hybrid DFT (HSE06) run on CdZn3O4 in R-3m finished: average volume per atom = 10.5 A^3/atom